Formula, Space group, Case, Theory, Median heat-carrier speed in the most thermally conductive direction [km/s], "Median phonon lifetime (heat-carrying modes, κ_max direction) [ps]"
NiBr₂, R-3m, at T = 300 K, r2SCAN+U+rVV10, 1.8, 8.8